Compound	Symmetry	System	Method	Remark	Result	measured
Ta2WCN2	P-6m2	-	PBEsol	-	wavenumber of the lowest-lying optical phonon at the Brillouin zone centre (negative if imaginary) 120.7 cm⁻¹; ab-plane electron-phonon resistivity at 300 K 37.36 μΩ cm; phonon-induced electrical resistivity in the c direction at 300 K 395.1 μΩ cm; electron-phonon coupling parameter 0.300; electron MFP at 300 K 6.292 nm	-
SrSnGe	P-6m2	-	PBE	-	wavenumber of the lowest-lying optical phonon at the Brillouin zone centre (negative if imaginary) 39.64 cm⁻¹	-
LuBS3	R-3c	-	PET-OMAD-S (machine-learned potential)	-	wavenumber of the lowest-lying optical phonon at the Brillouin zone centre (negative if imaginary) 20.78 cm⁻¹	-
PtCuAl3	P3m1	-	r2SCAN	-	wavenumber of the lowest-lying optical phonon at the Brillouin zone centre (negative if imaginary) 117.3 cm⁻¹	-
beta-brass (CuZn)	-	(111) biaxial strain, ε = +2%	PBEsol	-	wavenumber of the lowest-lying optical phonon at the Brillouin zone centre (negative if imaginary) 186.4 cm⁻¹	-
Na2CuO2	I4/mmm	-	SevenNet-l3i5 (machine-learned potential)	-	wavenumber of the lowest-lying optical phonon at the Brillouin zone centre (negative if imaginary) 122.1 cm⁻¹	-
Al3P2N	Imm2	-	PET-MAD-S 1.6 (machine-learned potential)	-	wavenumber of the lowest-lying optical phonon at the Brillouin zone centre (negative if imaginary) 169.0 cm⁻¹; directionally averaged lattice thermal conductivity κL at 300 K 55.72 W/m·K; directionally averaged lattice thermal conductivity at 300 K without isotope scattering 55.72 W/m·K	-
L12 LaPd3	Pm-3m	-3.6% biaxial strain in the (001) plane, other dimensions held	PBEsol	-	wavenumber of the lowest-lying optical phonon at the Brillouin zone centre (negative if imaginary) 114.6 cm⁻¹; ab-plane electron-phonon resistivity at 300 K 5.835 μΩ cm; phonon-induced electrical resistivity in the c direction at 300 K 5.870 μΩ cm; electron-phonon coupling parameter 0.104; electron MFP at 300 K 31.90 nm	-
In2GaN3	P-3m1	(0001) biaxial strain, ε = +3%	MACE-MPA-0 (machine-learned potential)	-	wavenumber of the lowest-lying optical phonon at the Brillouin zone centre (negative if imaginary) -70.65 cm⁻¹	-
fluorite-type cobalt disilicide	Fm-3m	pressurized to 5 GPa	MACE-MPA-0 (machine-learned potential)	-	wavenumber of the lowest-lying optical phonon at the Brillouin zone centre (negative if imaginary) 328.2 cm⁻¹	-
SiPI	Ima2	-	PET-MAD-S 1.6+D3(BJ) (machine-learned potential)	doubtful: it relaxed to a cell whose proportions differ from the given one's by over 8%	wavenumber of the lowest-lying optical phonon at the Brillouin zone centre (negative if imaginary) 57.00 cm⁻¹	-
α-quartz silicon(IV) oxide	-	(0001) biaxial strain, ε = +1.5%	PBEsol	-	wavenumber of the lowest-lying optical phonon at the Brillouin zone centre (negative if imaginary) 109.9 cm⁻¹; κ_lat ⊥ c at 300 K 3.214 W/m·K	unstrained SiO2 (quartz, P3121): thermal conductivity = 6.19 W/(m K) (in the basal plane, 323 K)
ordered Cd0.5Zn0.5S	P-4m2	ε_biax = +2.4% in the (001) plane, all other strains zero	RPBE	-	wavenumber of the lowest-lying optical phonon at the Brillouin zone centre (negative if imaginary) 70.93 cm⁻¹	-
PtCu3	Pm-3m	-1.2% uniaxial strain along [001]	r2SCAN	-	wavenumber of the lowest-lying optical phonon at the Brillouin zone centre (negative if imaginary) 137.5 cm⁻¹	-
K4HgP2	R-3m	-	PBEsol	-	wavenumber of the lowest-lying optical phonon at the Brillouin zone centre (negative if imaginary) 52.22 cm⁻¹; directionally averaged lattice thermal conductivity κL at 300 K 1.183 W/m·K; κ_lat ⊥ c at 300 K 1.185 W/m·K; lattice contribution to the c-axis thermal conductivity at 300 K 1.179 W/m·K; directionally averaged lattice thermal conductivity at 300 K without isotope scattering 1.185 W/m·K	-
TiPtSi	Pnma	-	PET-MAD-S 1.6 (machine-learned potential)	-	wavenumber of the lowest-lying optical phonon at the Brillouin zone centre (negative if imaginary) 70.81 cm⁻¹	-
Cu3Au-type ScPt3	-	uniaxial strain ∥ [001]: +3%	PET-MAD-S 1.6 (machine-learned potential)	-	wavenumber of the lowest-lying optical phonon at the Brillouin zone centre (negative if imaginary) 109.8 cm⁻¹	-
RbYS2	R-3m	-	PBEsol	-	wavenumber of the lowest-lying optical phonon at the Brillouin zone centre (negative if imaginary) 78.05 cm⁻¹; directionally averaged lattice thermal conductivity κL at 300 K 4.162 W/m·K; κ_lat ⊥ c at 300 K 4.673 W/m·K; lattice contribution to the c-axis thermal conductivity at 300 K 3.138 W/m·K; directionally averaged lattice thermal conductivity at 300 K without isotope scattering 4.202 W/m·K	-
sodium azide	R-3m	(0001) biaxial strain, ε = +0.8%	PBEsol	-	wavenumber of the lowest-lying optical phonon at the Brillouin zone centre (negative if imaginary) 124.9 cm⁻¹	-
LiC	Immm	-	PBEsol	-	wavenumber of the lowest-lying optical phonon at the Brillouin zone centre (negative if imaginary) 290.9 cm⁻¹	-
cubic K3Bi	Fm-3m	-	PBEsol	-	wavenumber of the lowest-lying optical phonon at the Brillouin zone centre (negative if imaginary) 55.74 cm⁻¹	-
aluminium nitride	-	uniaxial strain ∥ [1-100]: -3%	PBEsol	-	wavenumber of the lowest-lying optical phonon at the Brillouin zone centre (negative if imaginary) 226.1 cm⁻¹; directionally averaged lattice thermal conductivity κL at 300 K 325.3 W/m·K; κ_lat ⊥ c at 300 K 338.7 W/m·K; lattice contribution to the c-axis thermal conductivity at 300 K 298.4 W/m·K; directionally averaged lattice thermal conductivity at 300 K without isotope scattering 325.7 W/m·K	AlN (P63mc): thermal conductivity = 2.5 W/(cm K) (single crystal, 300 K, grown by sublimation); unstrained AlN (2H, P63mc): thermal conductivity = 2.85 W/(cm K); unstrained AlN (P63mc): thermal conductivity = 170 W/(m K) (manufacturer's data)
RuIrGeV	P4mm	-	MACE-MPA-0 (machine-learned potential)	-	wavenumber of the lowest-lying optical phonon at the Brillouin zone centre (negative if imaginary) 48.97 cm⁻¹	-
CuPt-ordered In2PAs	R3m	-	PBEsol	-	wavenumber of the lowest-lying optical phonon at the Brillouin zone centre (negative if imaginary) 46.10 cm⁻¹	-
bismuth oxysulphide	P-3m1	-	PBEsol	-	wavenumber of the lowest-lying optical phonon at the Brillouin zone centre (negative if imaginary) 70.61 cm⁻¹	-
Ni3Ti2S2	R-3m	-	r2SCAN	-	wavenumber of the lowest-lying optical phonon at the Brillouin zone centre (negative if imaginary) -98.20 cm⁻¹	-
InB3N4	P-43m	-	PBEsol	-	wavenumber of the lowest-lying optical phonon at the Brillouin zone centre (negative if imaginary) 271.3 cm⁻¹; average high-frequency dielectric constant 5.660; long-wavelength refractive index n∞ averaged over polarisation directions 2.379; birefringence Δn (ne − no) 0.000	-
Mo3Ru2Al	P4/mmm	-	PET-OMat-S (machine-learned potential)	-	wavenumber of the lowest-lying optical phonon at the Brillouin zone centre (negative if imaginary) 85.14 cm⁻¹	-
AgCuSb2	P-3m1	-	PET-OMat-S (machine-learned potential)	-	wavenumber of the lowest-lying optical phonon at the Brillouin zone centre (negative if imaginary) 67.57 cm⁻¹	-
Al3P2As	Imm2	-	PBE	-	wavenumber of the lowest-lying optical phonon at the Brillouin zone centre (negative if imaginary) 110.9 cm⁻¹	-
Pb2BiVO6	Amm2	-	SevenNet-0 (machine-learned potential)	-	wavenumber of the lowest-lying optical phonon at the Brillouin zone centre (negative if imaginary) 40.93 cm⁻¹	-
In2AlNAs2	I-4m2	-	PBEsol	-	wavenumber of the lowest-lying optical phonon at the Brillouin zone centre (negative if imaginary) 60.06 cm⁻¹	-